SrCa2Si3O9 [P-1] by HSE06 -> computed band gap 6.46 eV
ScO2 [Fm-3m] by r²SCAN+rVV10 -> computed band gap 0.00 eV
AmNaBO3 [C2/m] by HSE06 -> computed band gap 0.90 eV
HfRb2Se3 [Cmcm] by r²SCAN+rVV10 -> computed band gap 1.81 eV
ordered In0.5Al0.5P [R3m], +3% biaxial strain parallel to (11-20), zero out-of-plane strain by GW (G₀W₀@HSE06) -> computed band gap 1.94 eV; vs experiment: In0.5Al0.5P (alloy, F-43m): smallest direct gap = 2.61 eV (film, 6e+17 carriers per cm³, p-type cladding layer in laser structure, photoreflectance)
Pd2FeSe2 [Ibam] by HSE06 -> computed band gap 0.00 eV
Ca3N2 [C2/m] by r2SCAN -> computed band gap 1.93 eV; vs experiment: Ca3N2 (α, anti-bixbyite, Ia-3): band gap = 1.55 eV
Sn9Mg2Ba3 [Immm] by r2SCAN -> computed band gap 0.00 eV
InCuCsP6O18 [P-1] by r2SCAN -> computed band gap 1.45 eV
HfSnSe3 [P21/m] by HSE06 -> computed band gap 0.35 eV
Ru2Zn3Y [Cmmm], with the lattice vectors of YZn3Co2 by PBEsol -> computed band gap 0.00 eV
ZrSe [Cmcm] by HSE06 -> computed band gap 0.00 eV
Mo3NbTa2 [C2/m] by PBEsol -> computed band gap 0.00 eV
Bi2O2F6 [P21/c] by HSE06 -> computed band gap 4.24 eV
MoRh2O6 [P-31m] by r2SCAN -> computed band gap 0.00 eV
BaSi5PN9 [Cm] by DD-RSH-CAM with spin-orbit coupling -> computed band gap 6.25 eV
Al2Ga2Au3CuTe8 [P-4] by HSE06 -> computed band gap 0.93 eV
PbZn4SeTe4 [I4/mmm] by HISS -> computed band gap 0.00 eV
Rb5PTe [P4/mmm] by r²SCAN+rVV10 -> computed band gap 0.45 eV
CsLaGeSe4 [P21] by HSE06 -> computed band gap 2.57 eV
AlPSe3 [C2/m] by PBEsol+D3 -> computed band gap 0.55 eV
TaInO4 [C2/m] by HSE06 -> computed band gap 5.20 eV
ScBaP [P4/nmm] by r²SCAN+rVV10 -> computed band gap 0.00 eV
B2AsP [R3m], 2 + 2 superlattice by HSE06 -> computed band gap 1.73 eV